Simulation summary

Ga$_4$Zn$_3$MgY$_2$ (#115); r2SCAN; Fermi-level density of states 0.23 per eV per atom
PdNi$_3$Zr$_4$ (#25); r2SCAN; Fermi-level density of states 0.51 per eV per atom
Zn$_8$Rh$_3$Ca$_3$ (#71); r2SCAN; Fermi-level density of states 0.39 per eV per atom
HfCrSb4 (Cm); r2SCAN; Fermi-level density of states 0.48 per eV per atom
Sr2Ir3ZnSi4 (P-4m2); r2SCAN; Fermi-level density of states 0.56 per eV per atom
Ag8Te2S (C2/m); r2SCAN; Fermi-level density of states 0.29 per eV per atom
InAu$_2$Mg$_3$ (#123); r2SCAN; Fermi-level density of states 0.30 per eV per atom
Rh2VGe (Cmcm); r2SCAN; Fermi-level density of states 0.62 per eV per atom
Sr3Pt4Ga7 (C2/m); r2SCAN; Fermi-level density of states 0.34 per eV per atom
Tl$_2$Mg$_6$Ba (#123); r2SCAN; Fermi-level density of states 0.40 per eV per atom
AlMo$_2$B$_2$ (#127); r2SCAN; Fermi-level density of states 0.45 per eV per atom
LaPd5Sn2 (Immm); r2SCAN; Fermi-level density of states 0.60 per eV per atom
Al$_3$AgLa$_3$Ge$_2$ (#189); r2SCAN; Fermi-level density of states 0.46 per eV per atom
La$_4$CTe$_2$S (#10); r2SCAN+rVV10; Fermi-level density of states 0.37 per eV per atom
Ir$_6$MoHf (#123); r2SCAN; Fermi-level density of states 0.33 per eV per atom
PdSnTe3 (P21/m); r2SCAN+rVV10; Fermi-level density of states 0.36 per eV per atom
IrFe$_3$ (#123); r2SCAN; Fermi-level density of states 0.35 per eV per atom
GaNi$_8$Sb$_2$ (#12); r2SCAN; Fermi-level density of states 0.75 per eV per atom
ZnCuPd$_2$ (#225); r2SCAN; Fermi-level density of states 0.16 per eV per atom
IrWVTi (#216); r2SCAN; Fermi-level density of states 0.21 per eV per atom
NiSr$_2$Si (#38); r2SCAN; Fermi-level density of states 0.43 per eV per atom
InPtPd$_{14}$ (#38); r2SCAN; Fermi-level density of states 1.28 per eV per atom
Al$_{10}$Ru$_2$Ce (#63); r2SCAN; Fermi-level density of states 0.25 per eV per atom
GaTa$_4$Si (#124); r2SCAN; Fermi-level density of states 0.54 per eV per atom